Calculated properties

Calculations on Ca2MoO5 in C2, #5 with r2SCAN (on a learned potential's structures, which DFT didn't relax again where its forces were small, with any size correction from that potential's own relaxations) yield a migration barrier for interstitial Cu along the easiest path of 0.92 eV.